Q: What does r2SCAN give for PrCo₂In(100) surface [No. 51] (outermost layer half a plane of Co, subsurface PrCoIn)?
A: The specific surface energy is 1.26 J/m^2.

Q: What does r2SCAN give for V₄GaC₃(101̄1) surface [No. 194]?
A: The specific surface energy is 2.29 J/m^2.

Q: What does r2SCAN+rVV10 give for the (001) surface of FeBi3 [Pnma]?
A: The specific surface energy is 0.31 J/m^2.

Task: estimate the r2SCAN result for the (10-1) surface of TiTaO3N [P21/c].
Answer: specific surface energy 1.37 J/m^2

Task: estimate the r2SCAN result for K₃BI₆(112̄) surface [No. 12] (remark: perhaps lowered by a distortion).
Answer: specific surface energy 0.07 J/m^2

Q: What does r2SCAN give for MnFe₃Si₄(011̄2) surface [No. 146]?
A: The specific surface energy is 1.91 J/m^2.

Task: estimate the r2SCAN+rVV10 result for SnNbS₂(0001) surface [No. 166].
Answer: specific surface energy 0.20 J/m^2

Task: estimate the r2SCAN result for Ca₂Ti₂SnO₈(110) surface [No. 12] (10.5 Å thick film).
Answer: specific surface energy 0.97 J/m^2

Q: What does r2SCAN+rVV10 give for AgMg₃Pd(PO₄)₃(120) surface [No. 74]?
A: The specific surface energy is 1.08 J/m^2.

Q: What does optB88-vdW give for WAlN₂(112̄0) surface [No. 156] (7.5 Å thick film) (remark: doubtful: it includes the strain energy of another functional's geometry)?
A: The specific surface energy is 1.93 J/m^2.

Task: estimate the r2SCAN result for the (310) surface of Li7BiS2 [C2/m].
Answer: specific surface energy 0.32 J/m^2

Q: What does r2SCAN give for Hf₂Zr₃N₄(301̄) surface [No. 12]?
A: The specific surface energy is 1.67 J/m^2.

Q: What does r2SCAN give for Sc₃Tc(112̄1) surface [No. 194] (remark: perhaps lowered by a distortion)?
A: The specific surface energy is 1.21 J/m^2.

Q: What does r2SCAN give for Cd₂SiS₄(100) surface [No. 121]?
A: The specific surface energy is 0.39 J/m^2.

Task: estimate the r2SCAN result for PdSnF₆(0001) surface [No. 148].
Answer: specific surface energy 0.61 J/m^2

Q: What does r2SCAN+rVV10 give for Rb₂CdO₂(101) surface [No. 60] (remark: perhaps lowered by a distortion)?
A: The specific surface energy is 0.58 J/m^2.

Task: estimate the r2SCAN result for Sr₆MgAg(100) surface [No. 139] (14.3 Å thick film).
Answer: specific surface energy 0.40 J/m^2

Q: What does r2SCAN+rVV10 give for Ge₂TeSe(001) surface [No. 6]?
A: The specific surface energy is 0.33 J/m^2.

Task: estimate the PBEsol result for PbCd₃S₄(010) surface [No. 8] (6.3 Å thick film).
Answer: specific surface energy 0.34 J/m^2

Task: estimate the optB88-vdW result for CrIr₅(110) surface [No. 123] (5.7 Å thick film) (remark: doubtful: it includes the strain energy of another functional's geometry).
Answer: specific surface energy 3.43 J/m^2

Q: What does r2SCAN give for La₂Fe₂S₅(001) surface [No. 36] (remark: may be polar)?
A: The specific surface energy is 0.75 J/m^2.

Q: What does r2SCAN give for Mn₃B₄(114) surface [No. 71]?
A: The specific surface energy is 2.42 J/m^2.

Q: What does r2SCAN+D3(BJ) give for MgZn₂N₂(112̄0) surface [No. 164] (8.3 Å thick film)?
A: The specific surface energy is 2.16 J/m^2.

Q: What does r2SCAN+rVV10 give for CaNdAlO₄(100) surface [No. 63]?
A: The specific surface energy is 1.67 J/m^2.